DFT results

Crystal & Symmetry & Theory & Remark & Result \\
\hline
Hf$_{2}$S$_{6}$Zr & C2/m & PBE+D3(BJ) & - & cell volume V 390.7 Å³; number of formula units Z 2 \\
Hg$_{4}$Mg$_{2}$SSe$_{5}$ & Cm & r2SCAN & - & cell volume V 666.1 Å³; number of atoms in the cell 24; volume per atom 27.75 Å³ \\
AlF$_{9}$Li$_{2}$Na$_{3}$ & P$\bar{3}$m1 & r2SCAN & - & cell volume V (15 atoms) 158.8 Å³; volume per atom 10.59 Å³ \\
C$_{14}$H$_{6}$Cl$_{2}$F$_{4}$N$_{6}$ & P2$_{1}$/c & r2SCAN+rVV10 & - & cell volume V (Z = 2) 711.7 Å³ \\
Co5Pd3 & Amm2 & SevenNet-0 (machine-learned potential) & - & cell volume V 206.0 Å³; number of atoms in the cell 16 \\
ordered Na$_{0.8}$K$_{0.2}$I & R$\bar{3}$m & r2SCAN & - & cell volume V (hexagonal axes, 30 atoms) 1068 Å³ \\
AuCd$_{4}$Zr & P6/mmm & r2SCAN+SOC & - & cell volume V (6 atoms) 121.6 Å³ \\
TaGe & P213 & r2SCAN-L & - & cell volume V 134.7 Å³; number of formula units Z 4; volume per atom 16.84 Å³ \\
Se$_{4}$SnTi & I$\bar{4}$ & PBE & doubtful & cell volume V (12 atoms) 384.1 Å³; volume per atom 32.01 Å³ \\
Ca$_{2}$LaNbO$_{6}$ & Pmm2 & MACE-MPA-0 (machine-learned potential) & - & cell volume V 176.0 Å³; number of formula units Z 1 \\
F$_{6}$MoPb & R$\bar{3}$m & LDA & - & cell volume V (hexagonal axes, Z = 3) 313.0 Å³ \\
ordered Hg$_{0.5}$Zn$_{0.5}$S & R3m & PBE & - & cell volume V (hexagonal axes) 562.6 Å³; number of atoms in the cell 24 \\
As$_{3}$Ba & C2/m & r2SCAN+rVV10 & - & cell volume V (16 atoms) 439.0 Å³; volume per atom 27.44 Å³ \\
ScY$_{2}$Zn & P4/mmm & r2SCAN & - & cell volume V 104.3 Å³; number of formula units Z 1 \\
CaMg$_{3}$Ni & Cmmm & r2SCAN & - & cell volume V (Z = 4) 444.0 Å³ \\
F$_{6}$FeMn & P$\bar{1}$ & r2SCAN+U & - & cell volume V (8 atoms) 100.2 Å³ \\